Calculated properties

We ran DFT-r2SCAN on Ti3NbB4 (space group Pm, monoclinic) and found that its niobium electric field gradient (Vzz) is 5.34 ×10²¹ V/m², its ηQ(Nb) is 0.51, its abs(CQ) for Nb is 41.3 MHz and its highest Nb NQR frequency is 6.74 MHz.

We ran r2SCAN+rVV10 on Rb2NaIn3Te6 (space group Fmmm, orthorhombic) and found that its volume per atom is 34 Å^3/atom.

We ran DFT-PBEsol on scheelite-type scandium orthovanadate (space group I4_1/a, tetragonal) ((110) plane strained biaxially by -1%) and found that its minimum optical phonon frequency ω_min at the Γ point (imaginary modes negative) is 172.1 cm⁻¹, its direction-averaged optical dielectric constant is 6.190 and its direction-averaged n(0) is 2.488.

When NbAgZn2 (space group P4/mmm, tetragonal) is calculated with DFT-r2SCAN, the niobium electric field gradient (Vzz) is 6.35 ×10²¹ V/m², the ηQ(Nb) is 0.00, the abs(CQ) for Nb is 49.1 MHz, the highest Nb NQR frequency is 8.19 MHz, the silver electric field gradient (Vzz) is 2.95 ×10²¹ V/m² and the ηQ(Ag) is 0.00.